First-principles data

Calculations on AgHg₃Li₁₂ [Pm-3m] with DFT (PBE) yield a unit cell volume of 276.8 Å³ and a number of atoms in the cell of 16. With DFT (r2SCAN), we obtain for Pb₃Si [Pmma] a unit cell volume of 285.4 Å³, a number of formula units Z of 2 and a volume per atom of 35.68 Å³. With DFT (PBEsol), we obtain for Al₄GeO₁₀Zr [Amm2] a unit cell volume of 339.4 Å³ and a number of formula units Z of 2. With r2SCAN+U, we obtain for Li₅Ni₃O₁₀Sn₂ [P1] a unit cell volume of 188.4 Å³ and a number of atoms in the cell of 20. With r2SCAN+U, we obtain for F₆InRbTi [Cm] a unit cell volume (Z = 2) of 298.6 Å³. With DFT (r2SCAN), we obtain for Sr2Ru2O7 [Fd-3m] a unit cell volume (Z = 8) of 1138 Å³ and a volume per atom of 12.93 Å³. With hybrid DFT (HSE06), we obtain for F₆IrLu [R-3] a unit cell volume (hexagonal axes, Z = 3) of 395.6 Å³. With PET-OMAD-S (machine-learned potential), we obtain for In₂NP [R3m] a unit cell volume (hexagonal axes, Z = 3) of 242.0 Å³. With DFT (PBEsol), we obtain for NbO₆PbSr₂ [Fm-3m] a unit cell volume (40 atoms) of 595.0 Å³ and a volume per atom of 14.87 Å³. Calculations on Ba2NiReO6 [Fm-3m] with r2SCAN+U yield a unit cell volume (Z = 4) of 523.6 Å³ and a volume per atom of 13.09 Å³. Calculations on tetragonal PSn with DFT (r2SCAN) yield a unit cell volume of 89.41 Å³ and a number of atoms in the cell of 4. With DFT (r2SCAN), we obtain for KInS [P21/m] a unit cell volume of 182.7 Å³ and a number of formula units Z of 2. With DFT (r2SCAN), we obtain for wurtzite-stannite Cu₂S₄SnZn a unit cell volume of 317.1 Å³ and a number of atoms in the cell of 16. Calculations on Ag₂BaCaZn₂ [P-3m1] with PET-MAD-S 1.6 (machine-learned potential) yield a unit cell volume of 152.1 Å³ and a number of formula units Z of 1. Calculations on NbSb2 [C2/m] with DFT (PBE) yield a unit cell volume of 275.5 Å³, a number of atoms in the cell of 12 and a volume per atom of 22.96 Å³. With DFT (r2SCAN), we obtain for ErFe4Ge2 [Pnnm] a unit cell volume (Z = 2) of 207.6 Å³.